Task: estimate the r2SCAN with HSE06 band edges result for crystalline NbN/amorphous HfSiO4, with 7 interfacial O atoms per nm² (remark: a learned potential made the glass; doubtful).
Answer: p-SBH 2.63 eV